Computed values

Q: What does DFT-PBE give for rhombohedral Y-Ni-Al compound Y3Ni2Al7 (#166)?
A: The conventional cell volume (hexagonal axes, Z = 3) is 653.0 Å³ and the volume per atom is 18.14 Å³.

Q: What does MACE-MPA-0 (machine-learned potential) give for fcc niobium?
A: The conventional cell volume is 75.03 Å³ and the number of atoms in the cell is 4.

Q: What does DFT (LDA) give for orthorhombic tin zinc oxide (SnZn6O7) (#44)?
A: The conventional cell volume is 339.6 Å³ and the number of formula units Z is 2.

Task: estimate the r2SCAN+U result for ScV2O6 (Cm).
Answer: conventional cell volume (18 atoms) 240.5 Å³

Task: estimate the PBE0 result for triclinic Sr2Br3F13 (#2).
Answer: conventional cell volume 367.7 Å³, number of formula units Z 1 and volume per atom 20.43 Å³

Task: estimate the DFT-r2SCAN result for Rb5K3S4 (Pm).
Answer: conventional cell volume (12 atoms) 402.5 Å³

Q: What does DFT-PBEsol give for tetragonal hafnium niobium antimonide (Hf2NbSb) (#123)?
A: The conventional cell volume is 80.25 Å³ and the number of formula units Z is 1.

Q: What does DFT-r2SCAN give for orthorhombic silver nickel fluoride (AgNiF4) (#65)?
A: The conventional cell volume (12 atoms) is 152.9 Å³.